{"formula": "LaYAlSi", "sg": "Amm2", "xc": "DFT (r2SCAN)", "remark": "metallic, and in good metals electrons carry most of the heat", "Pugh's ratio B/G": 1.49, "longitudinal wave velocity [km/s]": 5.23, "shear wave velocity [km/s]": 3.11, "mean acoustic wave velocity [km/s]": 3.44, "characteristic Debye temperature Θ [K]": 348, "minimum lattice contribution to the thermal conductivity [W m-1 K-1]": 0.73}
{"formula": "europium iridium phosphide EuIrP", "sg": "P213", "xc": "DFT (r2SCAN)", "remark": "metallic, and in good metals electrons carry most of the heat", "Pugh's ratio B/G": 3.67, "longitudinal wave velocity [km/s]": 3.95, "shear wave velocity [km/s]": 1.77, "mean acoustic wave velocity [km/s]": 1.99, "characteristic Debye temperature Θ [K]": 217, "minimum lattice contribution to the thermal conductivity [W m-1 K-1]": 0.56}
{"formula": "O6 Ru1 Sb1 Sr2", "sg": "P21/c", "xc": "DFT (r2SCAN)", "Pugh's ratio B/G": 2.81, "longitudinal wave velocity [km/s]": 6.17, "shear wave velocity [km/s]": 3.03, "mean acoustic wave velocity [km/s]": 3.40, "characteristic Debye temperature Θ [K]": 434, "minimum lattice contribution to the thermal conductivity [W m-1 K-1]": 1.2}
{"formula": "yttrium iridium silicide YIrSi2", "sg": "Immm", "xc": "DFT (r2SCAN)", "remark": "metallic, and in good metals electrons carry most of the heat", "Pugh's ratio B/G": 2.00, "longitudinal wave velocity [km/s]": 5.59, "shear wave velocity [km/s]": 3.06, "mean acoustic wave velocity [km/s]": 3.41, "characteristic Debye temperature Θ [K]": 390, "minimum lattice contribution to the thermal conductivity [W m-1 K-1]": 0.96}
{"formula": "intermetallic La2Fe9Al", "sg": "Cmmm", "xc": "DFT (r2SCAN)", "remark": "metallic, and in good metals electrons carry most of the heat", "Pugh's ratio B/G": 2.36, "longitudinal wave velocity [km/s]": 4.61, "shear wave velocity [km/s]": 2.40, "mean acoustic wave velocity [km/s]": 2.69, "characteristic Debye temperature Θ [K]": 318, "minimum lattice contribution to the thermal conductivity [W m-1 K-1]": 0.83}
{"formula": "barium calcium silicide BaCaSi2", "sg": "Pmc21", "xc": "DFT (r2SCAN)", "remark": "metallic, and in good metals electrons carry most of the heat", "Pugh's ratio B/G": 1.51, "longitudinal wave velocity [km/s]": 4.66, "shear wave velocity [km/s]": 2.76, "mean acoustic wave velocity [km/s]": 3.06, "characteristic Debye temperature Θ [K]": 300, "minimum lattice contribution to the thermal conductivity [W m-1 K-1]": 0.61}
{"formula": "BiZn2ScO6", "sg": "R3", "xc": "DFT (r2SCAN)", "Pugh's ratio B/G": 2.42, "longitudinal wave velocity [km/s]": 6.15, "shear wave velocity [km/s]": 3.18, "mean acoustic wave velocity [km/s]": 3.56, "characteristic Debye temperature Θ [K]": 467, "minimum lattice contribution to the thermal conductivity [W m-1 K-1]": 1.4}
{"formula": "Y3TiGa12", "sg": "P4/mmm", "xc": "DFT (r2SCAN)", "remark": "metallic, and in good metals electrons carry most of the heat", "Pugh's ratio B/G": 2.03, "longitudinal wave velocity [km/s]": 4.44, "shear wave velocity [km/s]": 2.42, "mean acoustic wave velocity [km/s]": 2.70, "characteristic Debye temperature Θ [K]": 306, "minimum lattice contribution to the thermal conductivity [W m-1 K-1]": 0.75}
{"formula": "lanthanum nickel carbide La4Ni2C5", "sg": "Pmm2", "xc": "DFT (r2SCAN)", "remark": "metallic, and in good metals electrons carry most of the heat", "Pugh's ratio B/G": 2.12, "longitudinal wave velocity [km/s]": 5.11, "shear wave velocity [km/s]": 2.75, "mean acoustic wave velocity [km/s]": 3.07, "characteristic Debye temperature Θ [K]": 356, "minimum lattice contribution to the thermal conductivity [W m-1 K-1]": 0.89}
{"formula": "Bi1 Ge2 Hf1 O8", "sg": "I-4m2", "xc": "DFT (r2SCAN)", "remark": "metallic, and in good metals electrons carry most of the heat", "Pugh's ratio B/G": 2.42, "longitudinal wave velocity [km/s]": 6.17, "shear wave velocity [km/s]": 3.18, "mean acoustic wave velocity [km/s]": 3.56, "characteristic Debye temperature Θ [K]": 459, "minimum lattice contribution to the thermal conductivity [W m-1 K-1]": 1.3}
{"formula": "RhAsP", "sg": "P21/c", "xc": "DFT (r2SCAN)", "Pugh's ratio B/G": 1.57, "longitudinal wave velocity [km/s]": 6.48, "shear wave velocity [km/s]": 3.81, "mean acoustic wave velocity [km/s]": 4.22, "characteristic Debye temperature Θ [K]": 496, "minimum lattice contribution to the thermal conductivity [W m-1 K-1]": 1.2}
{"formula": "HfTi2Ir2In3", "sg": "Amm2", "xc": "DFT (r2SCAN)", "remark": "metallic, and in good metals electrons carry most of the heat", "Pugh's ratio B/G": 2.06, "longitudinal wave velocity [km/s]": 4.62, "shear wave velocity [km/s]": 2.51, "mean acoustic wave velocity [km/s]": 2.80, "characteristic Debye temperature Θ [K]": 316, "minimum lattice contribution to the thermal conductivity [W m-1 K-1]": 0.77}
{"formula": "Ge1 O6 Sr1 Te1", "sg": "P-31c", "xc": "DFT (r2SCAN)", "Pugh's ratio B/G": 1.99, "longitudinal wave velocity [km/s]": 5.97, "shear wave velocity [km/s]": 3.27, "mean acoustic wave velocity [km/s]": 3.65, "characteristic Debye temperature Θ [K]": 456, "minimum lattice contribution to the thermal conductivity [W m-1 K-1]": 1.2}
{"formula": "Hf1 La2 N2 Se2", "sg": "I4/mmm", "xc": "DFT (r2SCAN)", "Pugh's ratio B/G": 1.57, "longitudinal wave velocity [km/s]": 5.01, "shear wave velocity [km/s]": 2.94, "mean acoustic wave velocity [km/s]": 3.26, "characteristic Debye temperature Θ [K]": 357, "minimum lattice contribution to the thermal conductivity [W m-1 K-1]": 0.82}
{"formula": "C28H32N2Si2", "sg": "P-1", "xc": "r2SCAN+rVV10", "Pugh's ratio B/G": 2.40, "longitudinal wave velocity [km/s]": 3.75, "shear wave velocity [km/s]": 1.94, "mean acoustic wave velocity [km/s]": 2.18, "characteristic Debye temperature Θ [K]": 304, "minimum lattice contribution to the thermal conductivity [W m-1 K-1]": 0.93}
{"formula": "CrTaO4 (chromium(III) tantalate)", "sg": "Cmmm", "xc": "r2SCAN+U", "Pugh's ratio B/G": 2.01, "longitudinal wave velocity [km/s]": 7.22, "shear wave velocity [km/s]": 3.95, "mean acoustic wave velocity [km/s]": 4.41, "characteristic Debye temperature Θ [K]": 592, "minimum lattice contribution to the thermal conductivity [W m-1 K-1]": 1.7}